intermetallic CrRh₄ (I4/mmm, no. 139) by DFT (r2SCAN) -> conventional cell volume 132.8 Å³, number of formula units Z 2